First-principles data

amorphous Ti61Y23Mg16 oxide by r2SCAN+rVV10 (remark: a learned potential made the glass) => density 4.177 g/cm³, Young's modulus 117.001 GPa, mean coordination of the cations 5.784, mean bond length 2.055 Å, formation energy -3.420 eV/atom
CaScBi (I4/mmm) by revTPSS => density 5.69 g/cm³, states at Fermi level 0.69 per eV per atom
a-Si<sub>0.37</sub>Sb<sub>0.2</sub>Te<sub>0.43</sub> by r2SCAN+rVV10 (remark: a learned potential made the glass) => density 4.62 g/cm³
Cu2Ga5O2N (C2/m) by r2SCAN => density 6.87 g/cm³, energy above competing phases 136 meV/atom, cohesive energy 3.99 eV/atom, states at Fermi level 0.13 per eV per atom